Simulation summary

We ran HSE06 hybrid DFT on Ti₃Ir₂NiAl₃ (P-62m, hexagonal) and found that its unit cell volume (9 atoms) is 131.3 Å³.
We ran DFT (PBEsol) on Ba2Au3 (R-3m) and found that its unit cell volume (hexagonal axes) is 455.8 Å³ and its number of formula units Z is 3.
When LiGa₂VN₄ (Pmn2₁, orthorhombic) is calculated with DFT (PBEsol), the unit cell volume is 178.7 Å³ and the number of atoms in the cell is 16.
We ran mBEEF on BaSnF6 (R-3m) and found that its unit cell volume (hexagonal axes) is 373.8 Å³, its number of formula units Z is 3 and its volume per atom is 15.58 Å³.
When A15 Nb3Ge (Pm-3n) is calculated with PBE0, the unit cell volume is 134.7 Å³, the number of formula units Z is 2 and the volume per atom is 16.84 Å³.
When LuNi₂O₄ (I4₁/a, tetragonal) is calculated with r2SCAN meta-GGA, the unit cell volume is 284.2 Å³ and the number of formula units Z is 4.
When K₂NaIrH₆ (Fm-3m, cubic) is calculated with r2SCAN+SOC, the unit cell volume is 515.9 Å³ and the number of atoms in the cell is 40.
When TiWIr₆ (P4/mmm, tetragonal) is calculated with DFT (PBEsol), the unit cell volume is 113.6 Å³ and the number of atoms in the cell is 8.
When As₂O₃ (P31c, trigonal) is calculated with DFT (PBEsol), the unit cell volume is 300.4 Å³ and the number of formula units Z is 4.
We ran PET-OMat-S (machine-learned potential) on Si₃NbN₄ (Pm-3m, cubic) and found that its unit cell volume (Z = 1) is 81.55 Å³.
We ran r2SCAN+rVV10 on MgMoTeO6 (P21212) and found that its unit cell volume (Z = 2) is 232.6 Å³ and its volume per atom is 12.92 Å³.
When Hg2SeS (P3121) is calculated with r2SCAN+rVV10, the unit cell volume is 300.0 Å³, the number of atoms in the cell is 12 and the volume per atom is 25.00 Å³.
When PbZrO3 (P4mm) is calculated with DFT (PBEsol), the unit cell volume (Z = 1) is 71.84 Å³ and the volume per atom is 14.37 Å³.
When V₁₂MoWMn₂ (I4/mmm, tetragonal) is calculated with PET-OMat-S (machine-learned potential), the unit cell volume is 426.1 Å³ and the number of formula units Z is 2.
We ran revTPSS on TaAl2 (Fm-3m) and found that its unit cell volume is 238.7 Å³ and its number of atoms in the cell is 12.
When CaVO₂ (R-3m, rhombohedral) is calculated with r2SCAN meta-GGA, the unit cell volume (hexagonal axes, Z = 3) is 137.5 Å³.